r2SCAN gives Ta4NiPt (P4/mcc) a DOS(E_F) (with SOC) of 0.72 per eV per atom and an atomisation energy per atom including spin-orbit effects of 6.99 eV per atom.

r2SCAN gives Ca3WN3 (Cmcm) a DOS(E_F) (with SOC) of 0.32 per eV per atom and an atomisation energy per atom including spin-orbit effects of 5.11 eV per atom.

r2SCAN predicts that La2Pt4Sn3As (P-4m2) has a DOS(E_F) (with SOC) of 0.60 per eV per atom.

r2SCAN gives C14 YOs2 (P6_3/mmc) a DOS(E_F) (with SOC) of 0.98 per eV per atom and an atomisation energy per atom including spin-orbit effects of 6.91 eV per atom.

r2SCAN gives Mg3Ag3Sn (P6_3/m) a DOS(E_F) (with SOC) of 0.29 per eV per atom.

r2SCAN predicts that Sr6SnGe2 (Immm) has a DOS(E_F) (with SOC) of 0.18 per eV per atom.

r2SCAN gives Pd2Cu4Au3 (C2/m) a DOS(E_F) (with SOC) of 0.32 per eV per atom.

r2SCAN gives RhPt8Al2 (C2/m) a DOS(E_F) (with SOC) of 0.85 per eV per atom and an atomisation energy per atom including spin-orbit effects of 5.34 eV per atom.

r2SCAN gives La3IrIn3Sn2 (P-62m) a DOS(E_F) (with SOC) of 0.27 per eV per atom.

r2SCAN+rVV10 predicts that ZrTe2 (P6_3mc) has a DOS(E_F) (with SOC) of 0.29 per eV per atom.

r2SCAN predicts that SrFeIrP2 (I-4m2) has a DOS(E_F) (with SOC) of 0.74 per eV per atom.

r2SCAN gives NbNiPt6 (Fmmm) a DOS(E_F) (with SOC) of 0.73 per eV per atom and an atomisation energy per atom including spin-orbit effects of 5.58 eV per atom.

r2SCAN gives HfPd3Al2 (P-3m1) a DOS(E_F) (with SOC) of 0.40 per eV per atom.

r2SCAN gives PaPdPN (P4/nmm) a DOS(E_F) (with SOC) of 1.01 per eV per atom.

r2SCAN gives Ag6GaSb (P4/mmm) a DOS(E_F) (with SOC) of 0.29 per eV per atom.

r2SCAN predicts that Pt2TiAl (Pmmn) has a DOS(E_F) (with SOC) of 0.57 per eV per atom and an atomisation energy per atom including spin-orbit effects of 5.67 eV per atom.

r2SCAN predicts that ErMn6Sn6 (P6/mmm) (remark: 4f levels left out) has a DOS(E_F) (with SOC) of 0.52 per eV per atom.

r2SCAN predicts that Hf5GaSn3 (P63/mcm) has a DOS(E_F) (with SOC) of 0.52 per eV per atom.

r2SCAN predicts that Sc4AgAuGa2 (R-3m) has a DOS(E_F) (with SOC) of 0.54 per eV per atom.

r2SCAN+rVV10 gives Sr2GaBi4 (I4/mmm) a DOS(E_F) (with SOC) of 0.39 per eV per atom.

r2SCAN predicts that Sc4Pt2AgGa (R-3m) has a DOS(E_F) (with SOC) of 0.49 per eV per atom.

r2SCAN predicts that Rb5AuO (C2/c) has a DOS(E_F) (with SOC) of 0.39 per eV per atom.

r2SCAN gives Ca3Au3Al (C2/m) a DOS(E_F) (with SOC) of 0.55 per eV per atom.

r2SCAN gives Ca3IrSi3 (Cmcm) a DOS(E_F) (with SOC) of 0.42 per eV per atom and an atomisation energy per atom including spin-orbit effects of 4.49 eV per atom.